First-principles data

I-43d Th3Sb4(110) on Pm-3m Ca3BiN(110) by r²SCAN+rVV10 with HSE06 band edges -> valence band offset (Th3Sb4 relative to Ca3BiN) 0.0685 eV, conduction band offset (Th3Sb4 relative to Ca3BiN) -0.505 eV
FeSi (100)/SnO2 (100) heterojunction by r²SCAN+rVV10 with HSE06 band edges -> valence band offset (FeSi relative to SnO2) 2.48 eV, conduction band offset (FeSi relative to SnO2) 1.08 eV
rhombohedral Ga2O3 (10-11)/CaGa4O7 (20-1) heterojunction by r²SCAN+rVV10 with HSE06 band edges -> valence band offset (Ga2O3 relative to CaGa4O7) -0.91 eV, conduction band offset (Ga2O3 relative to CaGa4O7) -0.76 eV
LaCrO3 (100)/perovskite CaSnO3 (100) heterojunction by r²SCAN+rVV10 with HSE06 band edges -> valence band offset (LaCrO3 relative to CaSnO3) 1.42 eV, conduction band offset (LaCrO3 relative to CaSnO3) 1.62 eV
Fm-3m ZrO2(111) on P63mc AlN(0001)A by r²SCAN+rVV10 with HSE06 band edges -> valence band offset (ZrO2 relative to AlN) -0.89 eV, conduction band offset (ZrO2 relative to AlN) -1.54 eV
AgInS2 (110)/AlInP2 (112) [zincblende (110)] heterojunction, coincidence cell 2 by r²SCAN+rVV10 with HSE06 band edges (remark: not checked against measurements) -> valence band offset (AgInS2 relative to AlInP2) -0.29 eV, conduction band offset (AgInS2 relative to AlInP2) -1.03 eV
hexagonal Si3N4 (10-10)/hexagonal BN (0001) heterojunction by r²SCAN+rVV10 with HSE06 band edges -> valence band offset (Si3N4 relative to BN) 0.47 eV, conduction band offset (Si3N4 relative to BN) 0.75 eV
Rb2O (110)/Sb2S3 (100) heterojunction by r²SCAN+rVV10 with HSE06 band edges -> valence band offset (Rb2O relative to Sb2S3) 0.974 eV, conduction band offset (Rb2O relative to Sb2S3) 1.94 eV
ZnTe (100)/PbS (100) heterojunction by r²SCAN+rVV10 with HSE06 band edges -> valence band offset (ZnTe relative to PbS) 0.149 eV, conduction band offset (ZnTe relative to PbS) 1.74 eV
CdAs2 (100)/cubic GaN (110) heterojunction by r²SCAN+rVV10 with HSE06 band edges -> valence band offset (CdAs2 relative to GaN) 1.81 eV, conduction band offset (CdAs2 relative to GaN) -0.28 eV
Na2O (111)/Al4C3 (0001) heterojunction by r²SCAN+rVV10 with HSE06 band edges -> valence band offset (Na2O relative to Al4C3) -1.92 eV, conduction band offset (Na2O relative to Al4C3) -0.474 eV
P63mc CdBr2(0001) [4H polytype] on P63/mmc InSe(0001) by r²SCAN+rVV10 with HSE06 band edges -> valence band offset (CdBr2 relative to InSe) -2.20 eV, conduction band offset (CdBr2 relative to InSe) 0.565 eV